Simulation summary

Compound, Symmetry, Theory, Result
KScCl2F2, P4/mmm, r2SCAN, energy above hull 5 meV/atom; cohesive energy 4.75 eV/atom; density 2.37 g/cm³
LiZn2BS4, I-42m, r2SCAN, energy of formation -0.94 eV per atom
L21 Mn2TiSi, -, r2SCAN, absorption of a small sphere in water (400 to 700 nm) 8.0 μm²/μm³; absorption of a small sphere in water (700 to 1350 nm) 3.4 μm²/μm³
CaGaAl2, Pnma, r2SCAN, states at the Fermi level 0.28 per eV per atom